First-principles data

LiNa2Br3 (space group Immm) by r²SCAN+rVV10 => Li quadrupolar coupling magnitude 0.022 MHz, highest Li NQR frequency 0.012 MHz
Au3Cu2Pt2 (space group P-1) by DFT (r2SCAN) => second-order elastic constant C11 245 GPa, second-order elastic constant C12 163 GPa, second-order elastic constant C13 148 GPa, second-order elastic constant C22 219 GPa, second-order elastic constant C23 157 GPa, second-order elastic constant C33 226 GPa
Au2Sb (space group P63/mmc), point defect Sn_Sb, 1 in 8 by DFT (r2SCAN) => electronic density of states near the Fermi level (within about 0.4 eV) 0.364 states/eV per atom
Pt3TaCa2Si4 (space group P-4m2), neutral point defect V_Si (site 2 of 3), 40-atom cell by DFT (r2SCAN) => average outward displacement of the defect's nearest neighbors 0.062 angstrom, largest host-atom relaxation distance 0.069 angstrom
Pt3Ge2 (space group Cmcm) by DFT (r2SCAN) => volumetric mass density 14.99 g cm⁻³, energy relative to competing phases 10 meV per atom, atomisation energy per atom 5.40 eV per atom, density of states at the Fermi level 0.36 per eV per atom
LaCaN3 (space group Cm) by DFT (r2SCAN) => net magnetization 0.00 μB/atom
Al4Bi2O9 (space group Pbam), point defect Mg_Al, site 4e at 0 0 0.26 by r²SCAN with HSE06 band edges (remark: further charges may be stable) => zero-phonon energy for electron capture at a centre of charge 0 2.94 eV, lattice reorganization energy λ (e⁻ capture, initial q = 0) 1.13 eV, ⟨ħω⟩ (e⁻ capture, initial q = 0) 67 meV, S (Huang–Rhys, lower bound) for e⁻ capture at q = 0 16.7, classical barrier for electron capture by multiphonon emission at a center of charge 0 0.73 eV, photoluminescence peak energy for radiative recombination of a conduction-band electron with the defect in charge state 0 1.81 eV
In4GaAsSb4 (space group R3m), at 1.5 GPa by DFT (r2SCAN) => V/N 31.6 Å³/atom
ZrRh4In3 (space group I4/mmm) by DFT (r2SCAN) => average Bader charge of Zr 1.72 e, average Bader charge of Rh -0.85 e, average Bader charge of In 0.56 e
Fm-3m Mg2Sn(111) on Fm-3m Xe(111) by r²SCAN+rVV10 => ideal work of separation (W_sep) 0.139 J m⁻², minimum interfacial distance 3.65 angstrom, interfacial dipole energy 0.223 eV
Al3CuSe5 (space group P1) by DFT (r2SCAN) => G 27.6 GPa, Young's modulus 68.8 GPa, Poisson's ratio σ 0.25, volumetric mass density 4.25 g cm⁻³, B 45.5 GPa, universal anisotropic index 0.82
Ce3O4Br (space group Cmcm) by hybrid DFT (HSE06) => theoretical band-gap energy 2.85 eV
Ac2Ce2O7 (space group Fd-3m), at 300 K by DFT (r2SCAN) => lattice thermal conductivity (kL) 3.0 W/mK, κ_lat without phonon-isotope scattering 3.0 W/mK, lattice thermal conductivity at a grain size of 100 nm 1.8 W/mK, thermal diffusivity α (lattice only) 1.4 mm²/s, isochoric heat capacity Cv 2.12 MJ/(m³ K), heat-capacity-weighted relative anharmonic linewidth (% of phonon frequency) 3.7
NiVSe4 (space group P2/m) by r²SCAN+rVV10 => electric field gradient Vzz at Ni -1.93 ×10²¹ V/m², EFG asymmetry (Ni) 0.52, Ni quadrupolar coupling magnitude 7.56 MHz, highest Ni NQR frequency 3.95 MHz, electric field gradient Vzz at V 3.96 ×10²¹ V/m², EFG asymmetry (V) 0.39
CdCu2GeSe2S2 (space group P1) by r²SCANh => V/N 21.4 Å³/atom
Ga2YCeBr2 (space group P3m1) by hybrid DFT (HSE06) => theoretical band-gap energy 0.00 eV